| Formula | Symmetry | System | Theory | Remark | Result |
|---|---|---|---|---|---|
| tetragonal LaNiCuIn₂ | P4/nmm | - | DFT-r2SCAN | - | Vzz(La) 5.25 ×10²¹ V/m²; η of the EFG at La 0.00; absolute value of eQV_zz/h at the lanthanum nucleus 26.1 MHz; highest-frequency La NQR line 5.60 MHz; Vzz(Ni) -0.16 ×10²¹ V/m²; η of the EFG at Ni 0.00 |
| AgSnBr3 | P21/m | - | r2SCAN+rVV10 | - | ΔE_hull 20 meV/atom; atomisation energy per atom 2.87 eV/atom; density ρ 5.35 g cm⁻³; energy of formation including the spin-orbit interaction -0.644 eV/atom |
| MgAg(100) [Pm3̄m] deposited on AlGaN₂(010) [Pmc2₁] [wurtzite (10-10)] | - | - | r2SCAN+rVV10 | this method failed a lab check: work of separation | ideal work of separation (W_sep) 1.85 J/m2 |
| monoclinic SrCaIn₄Sb₂As₂(100) surface | P2₁/m | another cut | r2SCAN+rVV10 | - | surface formation energy 0.73 J/m2 |
| hexagonal YFe₄B | P6/mmm | - | DFT-r2SCAN | - | ρλ along the worst axis 24.6 ×10⁻¹⁶ Ω m²; transport spin polarization 54 % |
| orthorhombic CsSmSiS₄ | P2₁2₁2₁ | at 600 K | r2SCAN+rVV10 | - | 100 × F_cubic/F_harmonic at classical thermal displacements 25; percentage of the inverse lifetime of heat-carrying phonons due to four-phonon collisions 17; percentage of lattice thermal conductivity from wave-like tunnelling 25 |
| hexagonal LaSeF (lanthanum fluoride selenide) | P6₃/mmc | Ni dopant on a La site (NiLa) | r2SCAN with HSE06 band edges | - | luminescence band width at 300 K for capture of a hole by the defect with charge -2 0.45 eV |
| amorphous C84H16 at 2.822 g/cm³ | - | - | r2SCAN+rVV10 | a learned potential made the glass; the glass is under strong stress; this method failed its lab check; its conductivities tend to be low | diffuson thermal conductivity (Allen-Feldman) at 300 K 1.99 W/(m K); thermal diffusivity at 300 K 1.02 mm²/s |
| tetragonal UMg₃Ir₄ | P4/mmm | - | DFT-r2SCAN | - | shear elastic modulus 51 GPa; modulus of elasticity 139 GPa |
| monoclinic Fr₂NaCu₂Cl₆ | C2/m | - | r2SCAN+rVV10 | - | net magnetization 0.09 μB per atom |
| Ba2ZnSn3 | Fmmm | - | DFT-r2SCAN | - | L* value 74; color coordinate a* 0.00; yellowness (b*) 4; colour coordinate C* (CIELAB) 4 |
| trigonal SrCa₂Bi₂ | P3̄m1 | - | r2SCAN+rVV10 | - | mean net atomic charge of Sr from Bader analysis 1.42 e; mean net atomic charge of Ca from Bader analysis 1.37 e; mean net atomic charge of Bi from Bader analysis -2.08 e |
| ZnNi5 | R32 | - | PET-OMat-S (machine-learned potential) | - | min. optical phonon freq. at Γ (imag. as negative) 123.1 cm^-1 |
| rhombohedral Sn₃Se₄ | R3̄m | two-dimensional structure, 1 layer | r2SCAN+rVV10 | - | mean nearest-neighbour (NN) spacing 2.800 Å; thickness between the outermost atoms 10.23 Å; lattice parameter a 4.020 Å |
| tetragonal CaLa₃Co₈P₈ | P4/mmm | - | DFT-r2SCAN | - | NN Co–P separation 2.20 Å; NN Ca–P separation 2.99 Å; NN La–P separation 3.15 Å |
| rhombohedral NiTe (nickel(II) telluride) | R3̄m | +2% uniaxial strain along [1-100], other dimensions held | PBEsol+DMFT | - | largest screened d-shell local moment in the paramagnetic phase 0.073 Bohr magnetons; largest instantaneous d-shell magnetic moment 1.011 Bohr magnetons; quasiparticle mass enhancement 1.333 |
| KPrSeS | R3m | - | r2SCAN+rVV10 | - | mh (∥ ab) 0.63 m_0; hole eff. mass (c direction) 3.1 m_0 |
| orthorhombic TaNiAs | Pnma | - | DFT-r2SCAN | - | bulk elastic modulus 208 GPa |
| Y5ScIr6 | Cmmm | - | DFT-r2SCAN | - | mean net atomic charge of Y from Bader analysis 1.69 e; mean net atomic charge of Sc from Bader analysis 1.65 e; mean net atomic charge of Ir from Bader analysis -1.68 e |
| tetragonal CdZn₄Se₅ | I4̄m2 | free carriers (electrons) | HSE06 + SOC | - | maximum S²σ/τ at 300 K 1.4 ×10¹⁰ W/(m K² s); maximum S²σ/τ at 600 K 4.0 ×10¹⁰ W/(m K² s); maximum S²σ/τ at 900 K 7.1 ×10¹⁰ W/(m K² s) |
| monoclinic K₂PbCl₄ (potassium tetrachloroplumbate(II)) | C2/m | -1.6% biaxial strain in the (001) plane | DFT-HSE06 | - | calculated E_gap 4.51 eV |
| Sr2PdCu4Ga3 | P-4m2 | - | DFT-r2SCAN | - | Pd 4d orbital occupancy per atom 9.5; occupied Pd 4d band centre relative to EF -2.78 eV; Cu 3d orbital occupancy per atom 9.7; occupied Cu 3d band centre relative to EF -3.12 eV; Ga 4s orbital occupancy per atom 1.5; occupied Ga 4s band centre relative to EF -6.25 eV |
| monoclinic CdSn₂I₆ | C2/m | - | HSE06 with spin-orbit coupling where it matters, at 300 K | - | HSE06 hole DOS mass 1.92 m_0 |
| Re2C | P63/mmc | - | DFT-PBEsol | - | ΔHf -0.12 eV/atom |
| glassy Al₀.₅N₀.₅ | - | Te dopant on an Al site (TeAl) | DFT-HSE06 | this method missed its lab check in oxides; a learned potential made the glass; only 3 of 6 sites gave a value | standard deviation of the site distribution of vertical levels for the +1 to +2 transition, referenced to the valence band top 0.35 eV |
| Y2Ge2O7 | Fd-3m | temperature: 300 | Boltzmann equation in PET-MAD, on a structure that the potential relaxed and DFT didn't | - | MLIP-BTE fraction of phonon thermal conductivity arising from intermode tunneling at 300 K 8.49 %; fractional four-phonon scattering rate Γ4/Γ_tot of heat-carrying phonons at 300 K from the Boltzmann transport equation (BTE) using an ML interatomic potential 10.2 %; phonon MFP at 50% of cumulative κL at 300 K from the Boltzmann transport equation with an MLIP 46.0 nm; κph(300 K) along a from Boltzmann transport with a machine-learned force field 8.00 W/(m K); b-axis lattice thermal conductivity at 300 K (machine-learned interatomic potential, phonon BTE) 8.00 W/(m K); lattice thermal conductivity κL in the c direction at 300 K from the phonon BTE with a machine learning interatomic potential 8.00 W/(m K) |
| GeAsTe3 | P21/m | - | r2SCAN+rVV10 | - | ε2 at 3 eV excluding the intraband (Drude) term 23; ε2 at 5 eV excluding the intraband (Drude) term 7.2 |
| hexagonal YTa₃Se₆ | P6₃22 | - | r2SCAN shifted to the HSE06 gap + SOC | - | ordinary refractive index at 589 nm 4.49; RI at 589 nm (along c) 3.46 |
| orthorhombic BiGaSe₃ | Ama2 | - | r2SCAN+rVV10 | - | Se 4p orbital occupancy per atom 4.5; occupied Se 4p band centre relative to the VBM -2.19 eV |
| orthorhombic RhPdAuSn | Pmmm | - | DFT-r2SCAN | - | partial DOS of Rh 4d states at EF per eV and Rh atom 0.66; partial DOS of Pd 4d states at EF per eV and Pd atom 0.20; partial DOS of Au 5d states at EF per eV and Au atom 0.11; partial DOS of Sn 5s states at EF per eV and Sn atom 0.040; partial DOS of Sn 5p states at EF per eV and Sn atom 0.088 |
| CoNiPd14 | Amm2 | - | DFT-r2SCAN | - | NN Co–Pd separation 2.66 Å; NN Ni–Pd separation 2.66 Å; dNN(Pd–Pd) 2.71 Å |
| triclinic NiGa(BO₃)₂ | P1̄ | - | r2SCAN+U | - | NN B–O separation 1.36 Å; NN Ni–O separation 1.91 Å; NN Ga–O separation 1.93 Å |